Calculations on CuIn2AsTe2 (I-4m2) with HSE06 yield a conventional cell volume of 358.0 Å³, a number of formula units Z of 2 and a volume per atom of 29.83 Å³.

Calculations on InLaLi₂ (No. 225) with r2SCAN yield a unit cell volume (16 atoms) of 362.5 Å³.

With PET-OMat-S (machine-learned potential), we obtain for δ-dinickel silicide a volume of the unit cell of 131.4 Å³ and a number of formula units Z of 4.

With PBEsol, we obtain for GaPt (No. 221) a conventional cell volume (2 atoms) of 29.34 Å³.

Calculations on Br₆Cs₂GePb (No. 123) with PET-MAD-S 1.6 (machine-learned potential) yield a conventional cell volume of 763.6 Å³, a number of formula units Z of 2 and a volume per atom of 38.18 Å³.

Calculations on Al2SbAs (P-4m2) with PET-OMat-S+D3(BJ) (machine-learned potential) yield a conventional cell volume of 103.4 Å³, a number of atoms in the cell of 4 and a volume per atom of 25.85 Å³.

Calculations on Bi₃Ge₂O₁₀Sb (No. 1) with r2SCAN yield a unit-cell volume of 233.8 Å³ and a number of atoms in the cell of 16.

With r2SCAN, we obtain for Ag₁₀InSn (No. 12) a volume of the conventional unit cell of 435.4 Å³ and a number of formula units Z of 2.

With PET-OMat-S (machine-learned potential), we obtain for wurtzite FH₄N a conventional cell volume (Z = 2) of 122.8 Å³.

Calculations on Cs₃Pd₃Tl₄ (No. 166) with r2SCAN yield a volume of the conventional unit cell (hexagonal axes, Z = 3) of 1458 Å³.

Calculations on CaCu5-type lanthanum pentanickel (No. 191) with PBE+D3 yield a conventional cell volume (6 atoms) of 83.16 Å³.

With PET-MAD-S 1.6 (machine-learned potential), we obtain for HfSi₂Ti (No. 11) a volume of the unit cell (8 atoms) of 127.4 Å³ and a volume per atom of 15.92 Å³.

With r2SCAN, we obtain for GaAsSe (P3m1) a cell volume (6 atoms) of 158.6 Å³.

Calculations on Hf₂S₃Se (No. 156) with PBE+D3(BJ) (remark: doubtful) yield a conventional cell volume of 135.7 Å³ and a number of atoms in the cell of 6.

Calculations on Nb3Co (Fm-3m) with LDA yield a unit cell volume of 243.0 Å³ and a number of formula units Z of 4.

Calculations on MnPdS2 (R-3m) with MACE-MPA-0 (machine-learned potential) yield a conventional cell volume (hexagonal axes) of 201.1 Å³ and a number of atoms in the cell of 12.